Calculated properties

## Y3MgIn (Cmcm)
r2SCAN meta-GGA results
remark: metallic, and in good metals electrons carry most of the heat
ratio of bulk to shear moduli (K/G): 1.67
longitudinal wave velocity: 4.40 km/s
transverse elastic wave velocity v$_t$: 2.54 km/s
average elastic wave velocity v$_m$: 2.82 km/s
θ$_{Debye}$: 276 K
glass limit of κ$_{lat}$: 0.57 W/m-K

## BaCaLa$_2$In$_4$ (R$\bar{3}$m)
r2SCAN meta-GGA results
remark: metallic, and in good metals electrons carry most of the heat
ratio of bulk to shear moduli (K/G): 2.14
longitudinal wave velocity: 3.27 km/s
transverse elastic wave velocity v$_t$: 1.75 km/s
average elastic wave velocity v$_m$: 1.96 km/s
θ$_{Debye}$: 183 K
glass limit of κ$_{lat}$: 0.37 W/m-K